crystal; symmetry; system; method; result
Hf4Nb2Al3C3; C2/c; Zn substituting for Al (site 2 of 2), 1 in 6; SCAN+rVV10; DOS near E_F (about ±0.4 eV) 0.350 states/eV per atom
CrCoPt2; P4/mmm; -; hybrid DFT (HSE06); "DOS near E_F (about ±0.4 eV) 0.478 states/eV per atom; spin polarization near the Fermi level 26.76 %; largest local spin magnetic moment μ_spin 3.478 μB"
Y₂Rh₃GaGe₄; P4̄m2; -; hybrid DFT (HSE06); DOS near E_F (about ±0.4 eV) 0.368 states/eV per atom
SrPdSn₃; I4mm; -; BEEF-vdW; DOS near E_F (about ±0.4 eV) 0.329 states/eV per atom
Mg₃Cu₂Pb₂P₄; P3̄m1; -; hybrid DFT (HSE06); DOS near E_F (about ±0.4 eV) 0.115 states/eV per atom
romarchite (SnO); -; tin-site boron, 1 in 16; HSE06+D3(BJ); DOS near E_F (about ±0.4 eV) 0.083 states/eV per atom
Sc₆ON₄; C2/m; -; DFT (r2SCAN); "DOS near E_F (about ±0.4 eV) 0.274 states/eV per atom; G_VRH 131.2 GPa; aggregate Young's modulus Y (VRH) 313.9 GPa; ΔE_mix vs. C2/m Sc₆N₅ and C2/m Sc₆O₅ -39.25 meV atom⁻¹; Poisson's ratio (Hill) 0.197; longitudinal sound velocity v_l (polycrystalline) 9.152 km s⁻¹"
VPdIr₄; C2/m; -; HISS+SOC; DOS near E_F (about ±0.4 eV) 0.695 states/eV per atom
ordered Hf₀.₅Ti₀.₅PtSe₄; P2/m; -; rev-vdW-DF2; DOS near E_F (about ±0.4 eV) 0.273 states/eV per atom
BaTi₂As₂O; P4/mmm; -; WC; DOS near E_F (about ±0.4 eV) 0.587 states/eV per atom
Nb₂S; P4/nmm; -; HSE12s; DOS near E_F (about ±0.4 eV) 0.447 states/eV per atom
Sr₄Ir₄Ga₂PbGe; I4mm; -; hybrid DFT (HSE06); DOS near E_F (about ±0.4 eV) 0.398 states/eV per atom